When Nd3BeCrS7 (P63) is calculated with DFT (r2SCAN), the single-axis rms displacement u_rms (Nd, 0 K) is 0.037 angstrom, the single-axis rms displacement u_rms (Be, 0 K) is 0.069 angstrom, the single-axis rms displacement u_rms (Cr, 0 K) is 0.042 angstrom and the single-axis rms displacement u_rms (S, 0 K) is 0.051 angstrom.
We ran DFT (r2SCAN) on NbMnSi (Pnma) and found that its stiffness coefficient c44 is 148 GPa, its stiffness coefficient c55 is 118 GPa and its stiffness coefficient c66 is 176 GPa.
We ran DFT (r2SCAN) on Cu7Ag (Fm-3m) and found that its dω/dP of the highest-frequency phonon is 3.9 cm-1/GPa, its mode Grüneisen parameter of the highest-frequency phonon is 2.24, its lowest Grüneisen parameter among modes from 50 cm-1 upward is 1.7 and its bulk modulus (K) is 151 GPa.
When hcp holmium(10-10) (terminated by Ho over Ho) is calculated with DFT (r2SCAN), the change in distance of the outermost Ho atoms from the slab midplane on relaxation is -0.09 angstrom.
When P212121 BaGeO3(001) on Fm-3m CaSe(100) is calculated with r2SCAN+rVV10, the work of separation W_sep is 0.58 J/m², the minimum atom–atom distance between film and substrate is 2.34 angstrom and the interface dipole Δ is -1.25 eV.
We ran DFT (r2SCAN) on La3CoGa3Si2 (P-62m) and found that its mean Bader effective charge QB of La is 1.34 e, its mean Bader effective charge QB of Co is -0.58 e, its mean Bader effective charge QB of Ga is -0.28 e and its mean Bader effective charge QB of Si is -1.30 e.
We ran r2SCAN+U on Fe2Ti3W(PO4)6 (P1) and found that its bulk modulus B is 133 GPa.
We ran OFR2 on Hg4S2SeTe (I-42m) (in the unit cell of Cd4S2SeTe) and found that its theoretical band gap is 0.00 eV.
We ran DFT (r2SCAN) on Ca2AlNbO6 (P21/c) (at 600 K) and found that its lattice thermal conductivity κL is 3.7 W/m·K, its phonon thermal conductivity of the isotopically pure crystal is 3.7 W/m·K, its κ_lat (grain size 100 nm) is 3.2 W/m·K, its lattice thermal diffusivity is 1.1 mm²/s, its ρc_v is 3.46 MJ/(m³ K) and its heat-capacity-weighted phonon–phonon linewidth in per cent of frequency is 4.4.
When HfPtSe4 (C2/m) is calculated with rev-vdW-DF2, the electronic density of states near the Fermi level (within about 0.2 eV) is 0.135 states/eV per atom.
When LaAgIn6 (Cmmm) is calculated with DFT (r2SCAN), the color coordinate L* is 90, the CIELAB a* is -1, the colour coordinate b* is 2 and the C*ab is 2.
We ran r2SCAN + SOC on VFe6Si (P4/mmm) and found that its vanadium orbital moment m_orb for S ∥ c is -0.023 μ_B and its V orbital moment for magnetization along the a axis is -0.024 μ_B.
We ran DFT-PBEsol on NbTaSi2C4 (P3m1) (uniaxial strain ε = -2.4% along [11-20]) and found that its electronic density of states near the Fermi level (within about 0.2 eV) is 0.392 states/eV per atom, its strain energy is 7.379 meV per atom and its uniaxial normal stress (compression negative) is -8.137 GPa.
When Rb4NpF10 (I4/m) is calculated with hybrid DFT (HSE06), the theoretical minimum direct band gap is 1.15 eV.
When In2BiTe (R-3m) is calculated with DFT (LDA), the E_form is -0.15 eV per atom.
When Cd(BrO3)2·2H2O (P212121) is calculated with r2SCAN+rVV10, the average Bader volume per Cd atom is 13.8 Å^3, the average Bader volume per H atom is 1.9 Å^3, the average Bader volume per Br atom is 13.3 Å^3 and the average Bader volume per O atom is 15.3 Å^3.